DFT results

Sr3Ga4O9 in P-1, No. 2 | hybrid DFT (HSE06) | theoretical band gap 4.68 eV
1L ZrS2/Rh (100) | r2SCAN+rVV10 with HSE06 band edges (remark: this method failed a lab check: a barrier's change between two contacts, against spectra) | electron barrier 0.679 eV | hole barrier 1.307 eV
Sr4La2Bi3O2 in I4/mmm, No. 139 | r2SCAN+rVV10 | interband ε2 (3 eV) 8.2 | interband ε2 (5 eV) 7.4
ordered InP0.625Sb0.375 in Pm, No. 6 | DFT (r2SCAN) | density 5.146 g/cm³ | mean distance to the nearest neighbour 2.609 Å | lattice constant a 7.117 Å | lattice constant b 4.329 Å | lattice constant c 15.07 Å | β of the conventional cell 90.01 °